Computed values

1. P63/mmc MoSe2(0001) on P4/nmm TmOI(001): r2SCAN+rVV10 with HSE06 band edges (remark: 4f levels left out) valence offset (film less substrate) 1.33 eV, conduction offset (film less substrate) -1.28 eV
2. erbium pyrogermanate (P4$_1$2$_1$2), Cl on the O site (ClO), 8b site (0.06, 0.66, 0.18), under growth conditions most favorable to the defect: r2SCAN with HSE06 band edges formation energy with Fermi level at valence band top (charge +1) -1.53 eV, formation energy with Fermi level at valence band top (charge -1) 6.99 eV
3. ScNiAl$_2$ (Cmcm): r2SCAN meta-GGA colour CIELAB (L*) 78, colour CIELAB (a*) 0.00, colour CIELAB (b*) 5, colour CIELAB (C*) 5
4. C$_{13}$H$_7$Cl$_2$FO$_2$ (P2$_1$): r2SCAN+rVV10 elastic constant (C11) 32.0 GPa, elastic constant (C12) 7.3 GPa, elastic constant (C13) 9.5 GPa, elastic constant (C22) 14.6 GPa, elastic constant (C23) 9.6 GPa, elastic constant (C33) 13.7 GPa